Computed values

| Crystal | Symmetry | System | Functional | Remark | Result |
|---|---|---|---|---|---|
| La$_4$SbO$_4$I | C2/m, #12 | (101) surface plane | r2SCAN+D4 | - | surface energy 0.76 J/m2 |
| BaYCuSe3 | Cmcm | holes | HSE06 + SOC | - | Seebeck coefficient at 600 K (doping 1e+18 per cm³) 562 μV/K; Seebeck coefficient at 600 K (doping 1e+19 per cm³) 368 μV/K; Seebeck coefficient at 600 K (doping 1e+20 per cm³) 195 μV/K; Seebeck coefficient at 600 K (doping 1e+21 per cm³) 66 μV/K |
| Sn$_4$SiAs$_6$ | Cc, #9 | - | r2SCAN+rVV10 | - | formation energy 0.00 eV/atom |
| Sc4S3O3 | C2 | - | GGA-PBEsol | - | lowest optical phonon at the zone centre (negative if imaginary) 53.85 cm⁻¹ |
| Cl5Cs2FIr | I4mm, No. 107 | - | r2SCAN+rVV10 | - | electron density of states mass 7.5 m_e; effective density of conduction states at 300 K 5.1e+20 per cm³; distance to the next conduction band of its spin 2.04 eV; distance to the conduction bottom of the other spin 1.90 eV; hole mass 5.4 m_e; hole density of states mass 3.9 m_e |
| Li3PrSb2 | P-3m1, No. 164 | - | r²SCAN | - | shear modulus 34.3 GPa; Young's modulus 81.8 GPa; Poisson ratio 0.19; density 4.95 g/cm³; hydrostatic bulk modulus 44.5 GPa; universal anisotropy index 1.1 |
| La$_2$Pd$_4$BiSb$_3$ | P$\bar{4}$m2, #115 | neutral antisite palladium on the antimony sublattice (5-fold site), 30-atom host supercell | r²SCAN | - | mean outward shift of the defect site's first shell of neighbours 0.149 Å; largest shift of a host atom 0.298 Å |
| SrZnCr(PO4)2 | P-1 | (-111) surface, ending in Zn (out of ZnO) over O (out of ZnO) and O, from the bulk band edges | r2SCAN+U | - | surface electron affinity 2.10 eV |
| cassiterite (stannic oxide) | - | aluminum on the tin site next to an oxygen vacancy defect | HSE | shallow levels aren't counted | highest stable charge 2 e; lowest stable charge 1 e |
| Y$_5$Te | P4/mmm, #123 | - | r²SCAN | - | states at Fermi level with spin-orbit coupling 0.82 per eV per atom |
| Ba$_2$Cu$_3$AuSb$_4$ | P$\bar{4}$m2, #115 | - | r²SCAN | - | interband ε2 (0.5 eV) 47; interband ε2 (0.75 eV) 26; interband ε2 (1 eV) 12; interband ε2 (1.25 eV) 6.4; interband ε2 (1.5 eV) 5.3; interband ε2 (2 eV) 11 |
| Y5SnS5 | C2/m | - | r2SCAN+rVV10 | - | volume 24.7 Å³/atom |
| RuB (ruthenium monoboride) | - | (11$\bar{2}$0)-oriented film, ≈7 Å thick, Ru → Co substitution at the outermost Ru sites | GGA-PBEsol | - | net magnetic moment 0.13 μB/atom |
| Tl$_3$DySe$_3$ | P2$_1$/m, #11 | - | r²SCAN | - | formation energy -1.12 eV/atom |
| NH$_4$HgCl$_2$ | Cm, #8 | - | r2SCAN+rVV10 | - | nearest neighbours (N–H) 1.02 Å; nearest neighbours (H–Cl) 2.09 Å; nearest neighbours (Hg–Cl) 2.59 Å |
| NaLaSe$_4$ | P4/nbm, #125 | - | r2SCAN+rVV10 | - | quadrupole coupling size (La) 3.10 MHz; highest NQR line (La) 0.664 MHz; field gradient Vzz (Se) 54.8 ×10²¹ V/m²; field gradient's asymmetry (Se) 0.08 |